First-principles data

Compound; Space group; Method; Result
MgCu2GeSeTe3; Cm; GGA-PBEsol; "unit cell volume 421.7 Å³; number of atoms in the cell 16"
GaAlN2; P3m1; LDA; unit cell volume (4 atoms) 42.81 Å³
FeCoNi4B6; Cm; PET-OMat-S (machine-learned potential); "unit cell volume 190.9 Å³; number of atoms in the cell 24"
Hf5ZrN6; C2/m; MACE-MPA-0 (machine-learned potential); "volume of the conventional unit cell 282.0 Å³; number of formula units Z 2; volume per atom 11.75 Å³"
Sn3Ge2Si; Cm; PET-OMAD-S (machine-learned potential); "unit cell volume 334.3 Å³; number of formula units Z 2"
Ba3Au4Sn2; C2/m; r²SCAN; "unit cell volume 555.8 Å³; number of atoms in the cell 18; volume per atom 30.88 Å³"
NbVO5; P4/nmm; CHGNet 0.3.0 (machine-learned potential); "volume of the unit cell (Z = 2) 199.3 Å³; volume per atom 14.24 Å³"
Co14Pd; P42/mnm; r²SCAN; "conventional cell volume 338.7 Å³; number of atoms in the cell 30; volume per atom 11.29 Å³"